1. SmSnGe [Cmcm]: a learned potential, Reuss's bound at 300 K, on a structure that the potential relaxed and DFT didn't MLIP-predicted bulk modulus (Reuss average) at 300 K 61.5 GPa
2. Tb3HgTl2 [P4/mmm]: a learned potential, Reuss's bound at 300 K, on a structure that the potential relaxed and DFT didn't MLIP-predicted bulk modulus (Reuss average) at 300 K 64.5 GPa
3. V3P [Pm-3n]: a learned potential, Reuss's bound at 300 K, on a structure that the potential relaxed and DFT didn't MLIP-predicted bulk modulus (Reuss average) at 300 K 200.2 GPa
4. LiFe3PdP12 [R-3]: a learned potential, Reuss's bound at 300 K, on a structure that the potential relaxed and DFT didn't MLIP-predicted bulk modulus (Reuss average) at 300 K 146.1 GPa
5. TlCu3Te3 [Fmmm]: a learned potential, Reuss's bound at 300 K, on a structure that the potential relaxed and DFT didn't MLIP-predicted bulk modulus (Reuss average) at 300 K 32.1 GPa
6. MoNiP2 [P6_3/mmc]: a learned potential, Reuss's bound at 300 K, on a structure that the potential relaxed and DFT didn't MLIP-predicted bulk modulus (Reuss average) at 300 K 190.4 GPa
7. BeSi2As2 [I41/amd]: PET-OMAD, Reuss's bound at 300 K (on a structure that the potential relaxed and DFT didn't) MLIP-predicted bulk modulus (Reuss average) at 300 K 78 GPa
8. Nb2MoAl [Fm-3m]: PET-OMAD, Reuss's bound at 300 K (on a structure that the potential relaxed and DFT didn't) MLIP-predicted bulk modulus (Reuss average) at 300 K 165 GPa
9. Na4Mg4Bi3Sb [Pmc2_1]: a learned potential, Reuss's bound at 300 K, on a structure that the potential relaxed and DFT didn't MLIP-predicted bulk modulus (Reuss average) at 300 K 29.5 GPa
10. Mn2S3O12 [P212121]: a learned potential, Reuss's bound at 300 K, on a structure that the potential relaxed and DFT didn't MLIP-predicted bulk modulus (Reuss average) at 300 K 43.5 GPa
11. BaCu2S2 [P-3m1]: a learned potential, Reuss's bound at 300 K, on a structure that the potential relaxed and DFT didn't MLIP-predicted bulk modulus (Reuss average) at 300 K 61.1 GPa
12. CaZn2Si2 [I4/mmm]: PET-OMAD, Reuss's bound at 300 K, on a structure that the potential relaxed and DFT didn't MLIP-predicted bulk modulus (Reuss average) at 300 K 72.1 GPa
13. LaNiAsN [P4/nmm]: a learned potential, Reuss's bound at 300 K, on a structure that the potential relaxed and DFT didn't MLIP-predicted bulk modulus (Reuss average) at 300 K 136.8 GPa
14. Zr5Pb3N [P6_3/mcm]: a learned potential, Reuss's bound at 300 K, on a structure that the potential relaxed and DFT didn't MLIP-predicted bulk modulus (Reuss average) at 300 K 119.1 GPa
15. CaAgBi [Pnma]: a learned potential, Reuss's bound at 300 K, on a structure that the potential relaxed and DFT didn't MLIP-predicted bulk modulus (Reuss average) at 300 K 47.7 GPa
16. Hf3AlN [Cmcm]: PET-OMAD, Reuss's bound at 300 K (on a structure that the potential relaxed and DFT didn't) MLIP-predicted bulk modulus (Reuss average) at 300 K 133 GPa; vs measured: Hf3AlN (phase not stated): bulk modulus = 149 GPa (ceramic)
17. Mg2Pd2In [P4/mbm]: PET-OMAD, Reuss's bound at 300 K (on a structure that the potential relaxed and DFT didn't) MLIP-predicted bulk modulus (Reuss average) at 300 K 70 GPa
18. Ca4NiO6 [R-3c]: a learned potential, Reuss's bound at 300 K, on a structure that the potential relaxed and DFT didn't MLIP-predicted bulk modulus (Reuss average) at 300 K 117 GPa
19. Li2Tm2Ag4Zn [C2/m]: a learned potential, Reuss's bound at 300 K, on a structure that the potential relaxed and DFT didn't MLIP-predicted bulk modulus (Reuss average) at 300 K 60.8 GPa
20. BaPt4Sn12 [Im-3]: a learned potential, Reuss's bound at 300 K, on a structure that the potential relaxed and DFT didn't MLIP-predicted bulk modulus (Reuss average) at 300 K 85.7 GPa